DFT results

At the r2SCAN meta-GGA level, dilute-limit Os incorporation in rhombohedral YZrN2 in R-3m shows a heat of solution of Os of 3.20 eV, a heat of solution of Os at saturation of 3.20 eV and a change of volume by one atom of Os of -5.4 Å³.